Simulation summary

Task: estimate the PET-MAD-S 1.6 (machine-learned potential) result for TiWN (P4/nmm).
Answer: volume 12.0 Å³ per atom